Calculated properties

| formula | symmetry | functional | remark | result | measured |
|---|---|---|---|---|---|
| K$_{3}$Gd(PO$_{4}$)$_{2}$ | P2$_{1}$/m | r²SCAN | - | energy above hull (E$_{hull}$) 0.0 meV atom⁻¹; cohesive energy per atom 5.38 eV per atom; density ρ 3.92 g cm⁻³ | - |
| KYGeCl6 | P-31c | r²SCAN+rVV10 | - | energy above hull (E$_{hull}$) 41 meV atom⁻¹; cohesive energy per atom 3.94 eV per atom; density ρ 2.56 g cm⁻³ | - |
| K$_{3}$ScMo$_{3}$O$_{12}$ | Pca2$_{1}$ | r²SCAN | - | energy above hull (E$_{hull}$) 1 meV atom⁻¹; cohesive energy per atom 5.50 eV per atom; density ρ 3.06 g cm⁻³ | - |
| Zn2SnGeAs4 | I-4 | r²SCAN | - | energy above hull (E$_{hull}$) 6 meV atom⁻¹; cohesive energy per atom 2.93 eV per atom; density ρ 5.40 g cm⁻³; formation energy per atom including spin-orbit coupling -0.238 eV per atom | - |
| CaYAgTeSe2 | Cmcm | r²SCAN+rVV10 | - | energy above hull (E$_{hull}$) 98 meV atom⁻¹; cohesive energy per atom 4.49 eV per atom; density ρ 5.47 g cm⁻³; formation energy per atom including spin-orbit coupling -1.544 eV per atom | - |
| LiTl2AgTe2 | Ibam | r²SCAN+rVV10 | - | energy above hull (E$_{hull}$) 21 meV atom⁻¹; cohesive energy per atom 2.90 eV per atom; density ρ 7.57 g cm⁻³; formation energy per atom including spin-orbit coupling -0.439 eV per atom | - |
| Cs$_{2}$ZrAg$_{2}$Po$_{4}$ | C222 | r²SCAN+rVV10 | - | energy above hull (E$_{hull}$) 0.0 meV atom⁻¹; cohesive energy per atom 3.35 eV per atom; density ρ 6.80 g cm⁻³; formation energy per atom including spin-orbit coupling -0.647 eV per atom | - |
| Cs$_{2}$CuCmBr$_{6}$ | Fm$\bar{3}$m | r²SCAN+rVV10 | - | energy above hull (E$_{hull}$) 29 meV atom⁻¹; cohesive energy per atom 3.60 eV per atom; density ρ 5.31 g cm⁻³; total magnetization 0.00 μB per formula unit; formation energy per atom including spin-orbit coupling -1.717 eV per atom | - |
| C$_{12}$OBr$_{10}$ | P$\bar{1}$ | r²SCAN+rVV10 | - | energy above hull (E$_{hull}$) 264 meV atom⁻¹; cohesive energy per atom 4.62 eV per atom; density ρ 3.44 g cm⁻³ | - |
| Rb$_{2}$CuClF$_{3}$ | Aea2 | r²SCAN+U | - | energy above hull (E$_{hull}$) 38 meV atom⁻¹; density ρ 3.76 g cm⁻³ | - |
| XeF$_{2}$ | I4/mmm | r²SCAN+rVV10 | - | energy above hull (E$_{hull}$) 0.0 meV atom⁻¹; cohesive energy per atom 1.29 eV per atom; density ρ 4.65 g cm⁻³; formation energy per atom including spin-orbit coupling -0.719 eV per atom | density 4.3 g/cm³ (solid, tetragonal), formation enthalpy -39.2 kcal/mol, or -0.567 eV/atom (solid, 298 K) |
| Cu6TaVTe8 | P-4m2 | r²SCAN+rVV10 | - | energy above hull (E$_{hull}$) 0.0 meV atom⁻¹; cohesive energy per atom 3.92 eV per atom; density ρ 6.70 g cm⁻³; formation energy per atom including spin-orbit coupling -0.280 eV per atom | - |
| C2PN3Cl4 | Cmcm | r²SCAN+rVV10 | - | energy above hull (E$_{hull}$) 161 meV atom⁻¹; cohesive energy per atom 4.15 eV per atom; density ρ 2.09 g cm⁻³ | - |
| C$_{12}$H$_{24}$Cl$_{2}$N$_{4}$NiO$_{18}$Sr$_{2}$ | P$\bar{1}$ | r²SCAN+U+rVV10 | - | energy above hull (E$_{hull}$) 127 meV atom⁻¹; density ρ 2.13 g cm⁻³ | - |
| MgTiRhAl | F$\bar{4}$3m | r²SCAN | - | energy above hull (E$_{hull}$) 64 meV atom⁻¹; cohesive energy per atom 4.47 eV per atom; density ρ 5.56 g cm⁻³ | - |
| CaThSi$_{2}$O$_{7}$ | C2 | r²SCAN | - | energy above hull (E$_{hull}$) 46 meV atom⁻¹; cohesive energy per atom 6.81 eV per atom; density ρ 4.81 g cm⁻³; formation energy per atom including spin-orbit coupling -3.423 eV per atom | - |
| Na$_{2}$YMnO$_{4}$ | C2/c | r²SCAN+U | - | energy above hull (E$_{hull}$) 70 meV atom⁻¹; density ρ 4.28 g cm⁻³ | - |
| PtCrGeO6 | P42nm | r²SCAN | - | energy above hull (E$_{hull}$) 14 meV atom⁻¹; cohesive energy per atom 4.87 eV per atom; density ρ 7.76 g cm⁻³; formation energy per atom including spin-orbit coupling -1.542 eV per atom | - |
| C$_{15}$H$_{12}$Br$_{2}$O$_{3}$ | P$\bar{1}$ | r²SCAN+rVV10 | - | energy above hull (E$_{hull}$) 256 meV atom⁻¹; cohesive energy per atom 5.00 eV per atom; density ρ 1.94 g cm⁻³ | - |
| Li$_{3}$MnTeO$_{6}$ | C2 | r²SCAN+U | - | energy above hull (E$_{hull}$) 18 meV atom⁻¹; density ρ 4.41 g cm⁻³; formation energy per atom including spin-orbit coupling -1.909 eV per atom | - |
| Cu2CoTi3(PO4)6 | P1 | r²SCAN+U | - | energy above hull (E$_{hull}$) 45 meV atom⁻¹; density ρ 3.44 g cm⁻³ | - |
| NaCu4O(PO4)2Cl | P21/c | r²SCAN+U | - | energy above hull (E$_{hull}$) 0.0 meV atom⁻¹; density ρ 4.10 g cm⁻³ | - |
| Na$_{3}$Pm$_{2}$BiSe$_{6}$ | C2/m | r²SCAN+rVV10 | 4f levels left out | energy above hull (E$_{hull}$) 1 meV atom⁻¹; density ρ 5.45 g cm⁻³; formation energy per atom including spin-orbit coupling -1.573 eV per atom | - |
| SnB$_{2}$S$_{4}$ | Cccm | r²SCAN | - | energy above hull (E$_{hull}$) 47 meV atom⁻¹; cohesive energy per atom 4.37 eV per atom; density ρ 3.40 g cm⁻³; formation energy per atom including spin-orbit coupling -0.445 eV per atom | - |